DFT results

| Compound | Symmetry | Theory | Vibrational entropy (50 K) [J/(mol K)] | Vibrational entropy (100 K) [J/(mol K)] | Vibrational entropy (200 K) [J/(mol K)] | Vibrational entropy (298 K) [J/(mol K)] | Vibrational entropy (600 K) [J/(mol K)] | Vibrational entropy (1000 K) [J/(mol K)] | experiment |
|---|---|---|---|---|---|---|---|---|---|
| Hf₄TiC₅ (hafnium titanium carbide) | I4/m, No. 87 | DFT (r2SCAN) | 9 | 45 | 121 | 187 | 335 | 456 | - |
| Hg₂AgBS₄ | Pmn2₁, No. 31 | DFT (r2SCAN) | 67.2 | 128.0 | 219.2 | 284.8 | 414.4 | 513.6 | - |
| scandium sesquiselenide (Sc2Se3) | C2/m, No. 12 | DFT (r2SCAN) | 15.5 | 55.5 | 122.5 | 168.0 | 252.5 | 316.0 | - |
| BaMo₃Te₃ (barium molybdenum telluride) | P6₃/m, No. 176 | r²SCAN+rVV10 | 35.0 | 100.8 | 199.5 | 264.6 | 383.6 | 472.5 | - |
| dimanganese diphosphate (Mn2P2O7) | P2₁/c, No. 14 | r²SCAN+U | 13 | 50 | 126 | 192 | 341 | 470 | - |
| SnAg₂BaTeS₃ | P1, No. 1 | r²SCAN+rVV10 | 76.8 | 159.2 | 272.0 | 345.6 | 480.8 | 582.4 | - |
| rhombohedral tetraaluminium tricarbide (Al4C3) | - | DFT (r2SCAN) | 1.4 | 11.2 | 47.6 | 86.1 | 182.0 | 264.6 | standard entropy 89 J/(mol K) (trigonal, 298.15 K) |
| Al₂BaGeS₆ | P1, No. 1 | DFT (r2SCAN) | 37 | 100 | 207 | 288 | 450 | 574 | - |
| nickel(II) stannate (NiSnO3) | R-3, No. 148 | r²SCAN+U | 4.0 | 18.5 | 56.0 | 90.0 | 165.0 | 225.5 | - |
| orthorhombic TiEu₂O₅ | - | DFT (r2SCAN) | 11.2 | 42.4 | 111.2 | 168.8 | 291.2 | 388.8 | - |
| quadruple perovskite Co₄Cu₃YO₁₂ | - | r²SCAN+U | 6 | 48 | 170 | 292 | 578 | 816 | - |
| holmium(III) nitride (HoN) | Fm-3m, No. 225 | DFT (r2SCAN) | 3.6 | 13.8 | 33.4 | 49.0 | 80.6 | 105.4 | - |
| scandium digermanide (ScGe2) | Cmcm, No. 63 | DFT (r2SCAN) | 8.1 | 31.8 | 72.0 | 99.3 | 150.0 | 187.8 | - |
| MnSeS | R3m | r²SCAN+rVV10 | 7.2 | 25.2 | 60.6 | 86.4 | 136.2 | 174.0 | - |
| Al(OH)₂I·2H₂O | C2/c, No. 15 | r²SCAN+rVV10 | 25 | 59 | 125 | 182 | 318 | 434 | - |
| B2 ZnSc | Pm-3m, No. 221 | DFT (r2SCAN) | 7.2 | 24.2 | 51.8 | 70.2 | 104.0 | 129.4 | - |
| Ba₂ZrVO₆ (barium zirconium vanadium oxide) | I4/mmm, No. 139 | r²SCAN+U | 14 | 58 | 150 | 225 | 381 | 504 | - |
| α-rubidium azide (RbN3) | - | DFT (r2SCAN) | 18.8 | 48.8 | 90.4 | 118.4 | 173.2 | 218.4 | standard entropy 120 J/(mol K) (tetragonal, 298 K) |
| SrGa₂Te₄ (strontium gallium telluride) | Cccm, No. 66 | r²SCAN+rVV10 | 56.0 | 133.7 | 238.7 | 304.5 | 424.9 | 513.1 | - |
| BiCa₂Sr₂SbO | I4mm, No. 107 | r²SCAN+rVV10 | 34.3 | 99.4 | 196.0 | 260.4 | 378.7 | 466.9 | - |
| uranyl metaborate (UB2O6) | C2/c, No. 15 | r²SCAN+rVV10 | 15.3 | 46.8 | 108.0 | 157.5 | 271.8 | 372.6 | - |
| alpha-dilanthanum trisulfide (La2S3) | - | r²SCAN+rVV10 | 15.5 | 53.0 | 118.0 | 163.0 | 247.0 | 310.0 | standard entropy 165 J/(mol K) (rhomb, 298 K) |
| Ca₁₀V₃O₂₄P₃F₂ | P-6, No. 174 | DFT (r2SCAN) | 55 | 214 | 554 | 832 | 1436 | 1936 | - |
| SnVO(PO4) | P-1 | r²SCAN+U | 12.0 | 40.0 | 98.4 | 148.8 | 260.8 | 355.2 | - |
| Ti₂GaN (titanium gallium nitride) | P6₃/mmc, No. 194 | DFT (r2SCAN) | 4.4 | 19.6 | 54.8 | 84.4 | 146.0 | 195.2 | - |
| La₄Ge₃S₁₂ | R3c, No. 161 | DFT (r2SCAN) | 76 | 211 | 441 | 606 | 920 | 1157 | - |
| Ca₆CoC₂N₇ | P2₁2₁2, No. 18 | DFT (r2SCAN) | 16 | 77 | 216 | 328 | 562 | 750 | - |
| Ca₃Ni₂O₇ (calcium nickel oxide) | Cmc2₁, No. 36 | r²SCAN+U | 10 | 47 | 145 | 232 | 416 | 564 | - |
| Ca(N₃)₂·2H₂O | P2₁/c, No. 14 | r²SCAN+rVV10 | 12 | 48 | 126 | 190 | 335 | 464 | - |
| Hf(SO₄)₂·4H₂O | Fddd, No. 70 | r²SCAN+rVV10 | 23 | 78 | 193 | 297 | 550 | 780 | - |
| In2SbP | I-42d | r²SCAN+rVV10 | 26.0 | 61.2 | 114.8 | 150.8 | 218.4 | 268.8 | - |
| PdCr₂O₆ (palladium chromium oxide) | Pnnm, No. 58 | r²SCAN+U | 3.6 | 19.8 | 72.9 | 126.9 | 256.5 | 364.5 | - |